Calculated properties

When trigonal RuRb2F6 [P-3m1, trigonal] is calculated with HSEsol (remark: other calculations of this phase find no net moment), the net magnetic moment is 2.00 μB/formula unit.
When orthorhombic OsMn2ScB4 [Cmcm, orthorhombic] is calculated with DFT-PBE, the magnetic moment is 0.00 μB per formula unit.
When tetragonal Ti15LuO32 [P-4m2, tetragonal] is calculated with r2SCANh (remark: the magnetic order is undecided), the net magnetic moment is 1.00 μB per formula unit.
We ran DFT-PBEsol on monoclinic Co4Mn4SiGe3 [Pm, monoclinic] (remark: another spin order may be lower) and found that its net magnetic moment is 14.13 μB per formula unit.
We ran DFT (r2SCAN) on tetragonal CoRh2Sb and found that its total magnetic moment is 2.22 μB/formula unit.
When hexagonal CrV2B6 [P6/mmm, hexagonal] is calculated with DFT (r2SCAN), the magnetic moment is 1.50 μB/formula unit.
When rhombohedral MnCaNa2Br6 [R3, rhombohedral] is calculated with r2SCAN+U+rVV10, the total spin moment per formula unit is 0.00 μB.
When tetragonal Ni2Pt3Co2 [I4mm, tetragonal] is calculated with DFT (LDA) (remark: another spin order may be lower), the magnetic moment per formula unit is 5.66 μB.
When orthorhombic Rh2Er3Ge2Si [Cmcm, orthorhombic] is calculated with DFT (r2SCAN) (remark: 4f moments left out), the net magnetic moment per formula unit is 0.00 μB.
When hexagonal Ru50Re9Ca [P-62m, hexagonal] is calculated with DFT-PBEsol, the magnetic moment is 0.00 μB/formula unit.
When half-Heusler MnPtSn [F-43m] is calculated with rVV10, the net magnetic moment is 3.61 μB/formula unit.
We ran DFT (r2SCAN) on cubic Mn3TaC [Pm-3m, cubic] and found that its net moment is 0.64 μB per formula unit.
We ran DFT (r2SCAN) on orthorhombic CuLaTe2 [Pnma, orthorhombic] and found that its magnetic moment per formula unit is 0.00 μB.
We ran DFT (r2SCAN) on Li2TiO2 [P31m] and found that its total magnetic moment is 0.00 μB/formula unit.
We ran optB86b-vdW on tetragonal BeZnSi2N4 [I-4, tetragonal] and found that its net moment per formula unit is 0.00 μB.
When hexagonal iron germanide is calculated with DFT-PBEsol (remark: other calculations of this phase find no net moment), the magnetic moment is 1.29 μB per formula unit.
When CsTi5O8 [Pm] is calculated with DFT (r2SCAN) (remark: the magnetic order is undecided), the magnetic moment per formula unit is 1.00 μB.
When BaCu2Ga [P63/mmc] is calculated with DFT (r2SCAN), the total spin moment per formula unit is 0.00 μB.
When RbCu2SnCl8 [P-1] is calculated with r2SCAN+rVV10, the total magnetic moment per formula unit is 0.00 μB.
When hexagonal CaAs [P-62m, hexagonal] is calculated with r2SCAN+rVV10, the magnetic moment is 0.00 μB per formula unit.
We ran r2SCAN+rVV10 on trigonal InSbSe [P3m1, trigonal] and found that its total spin moment is 0.00 μB/formula unit.
We ran DFT (r2SCAN) on tetragonal CdHgMg [P4mm, tetragonal] and found that its total spin moment is 0.00 μB/formula unit.
We ran r2SCAN+D4 on tetragonal ZnCuO2 [I41/amd, tetragonal] (remark: another spin order may be lower) and found that its net magnetic moment is 1.00 μB/formula unit.
When tetragonal HfLiON [I41md, tetragonal] is calculated with r2SCAN+rVV10, the total magnetic moment is 0.00 μB/formula unit.